compound	space group	functional	result
Nb₄NiRh₄	I4/mmm, No. 139	r2SCAN meta-GGA	shortest Nb–Ni distance 2.67 Å; shortest Nb–Rh distance 2.67 Å
Sr₂NpZrO₆	C2/m, No. 12	r2SCAN meta-GGA	shortest Zr–O distance 2.10 Å; shortest Np–O distance 2.23 Å; shortest Sr–O distance 2.50 Å
PdGa2I6Br2	C2/m	r²SCAN+rVV10	shortest Ga–Br distance 2.29 Å; shortest Ga–I distance 2.51 Å; shortest Pd–I distance 2.64 Å
WFe2Ni	P4/mmm	r2SCAN meta-GGA	NN Fe–Fe separation 2.55 Å; shortest W–Ni distance 2.55 Å
PtTe5	C2/m	r²SCAN+rVV10	shortest Pt–Te distance 2.71 Å; NN Te–Te separation 2.99 Å
Cs₂KCeCl₆	Fm-3m, No. 225	r²SCAN+U	shortest Ce–Cl distance 2.74 Å; shortest K–Cl distance 2.97 Å; shortest Cs–Cl distance 4.04 Å
Ba₂CuZn₃Ge₄	P-4m2, No. 115	r2SCAN meta-GGA	shortest Cu–Ge distance 2.59 Å; shortest Zn–Ge distance 2.59 Å; shortest Ba–Ge distance 3.42 Å
La2Mg4FeCu	Amm2	r2SCAN meta-GGA	shortest La–Fe distance 2.77 Å; shortest Mg–Cu distance 2.77 Å; shortest Mg–Fe distance 2.82 Å; shortest La–Cu distance 2.95 Å